According to r²SCAN, Y₆Lu₅PbO₁₈ (space group Pm) has a bulk modulus K of 139 GPa.
At the r2SCAN + SOC level, InP₅ (space group Pmc2₁) (remark: The undoped crystal's own electrons and holes change the coefficient by 10 μV/K or more up to 10¹⁸ per cm³ at 600 K and up to 10¹⁹ at 900 K, and the second set's often at heavier doping and lower temperature too. Those values hang on the gap, and on giving electrons and holes the same relaxation time. r2SCAN usually makes a gap too narrow. HSE06 gives these bands a gap of 0.90 eV) shows an undoped electrical conductivity over relaxation time along the a axis at 300 K of 9.3e-06 ×10¹⁸ per Ω m s, an undoped electrical conductivity over relaxation time along the a axis at 600 K of 0.011 ×10¹⁸ per Ω m s, an undoped electrical conductivity over relaxation time along the a axis at 900 K of 0.14 ×10¹⁸ per Ω m s, a σbb/τ at zero doping and T = 300 K of 1.2e-05 ×10¹⁸ per Ω m s, a σbb/τ at zero doping and T = 600 K of 0.016 ×10¹⁸ per Ω m s and a σbb/τ at zero doping and T = 900 K of 0.22 ×10¹⁸ per Ω m s.